At the r2SCAN level, B3 Fe5 Mn1 [Amm2] shows a maximum local moment m_max of 2.86 μ_B, a saturation magnetisation μ_0M_s of 1.94 T, a spin polarization ratio at the Fermi energy (absolute value) of 29 % and an energy gain of the FM state over the most stable alternative spin configuration of 55 meV per magnetic atom.

At the HSE06 level, the (001) facet of Cl1 Pr1 Te1 [P4/nmm] (terminated by half a plane of Cl, with Pr beneath, from the bulk band edges) (remark: 4f levels left out) shows a surface electron affinity of 5.10 eV.

At the r²SCAN+U level, the (101) surface of MnV2O4 [I41/a] (ending in half a plane of V over Mn, from the bulk band edges) shows a valence band maximum below the vacuum level of 3.49 eV.

At the r²SCAN+rVV10 level, Ag1 Ce1 I4 [P2/m] shows an on-site magnetic moment m_Ce of 1.01 μ_B.

According to r2SCAN, As1 Se1 Tm1 [Pnma] (remark: 4f levels left out) has a computed band gap of 0.00 eV.

At the r2SCAN level, Zr2Pd9Cu [P4/mmm] shows a reflectance (λ = 450 nm) of 59 %, a reflectance (λ = 550 nm) of 63 %, a reflectance (λ = 633 nm) of 58 % and a reflectance (λ = 650 nm) of 58 %.

At the r²SCAN+U level, Cr1 Mg2 O6 W1 [P1] shows an elastic tensor component C11 of 338 GPa, an elastic tensor component C12 of 136 GPa, an elastic tensor component C13 of 125 GPa, an elastic tensor component C22 of 322 GPa, an elastic tensor component C23 of 136 GPa and an elastic tensor component C33 of 307 GPa.

At the r²SCAN+U level, Ba2 Fe10 Ni1 O22 Sn2 [P-3m1] shows a bulk modulus B_0 of 147 GPa.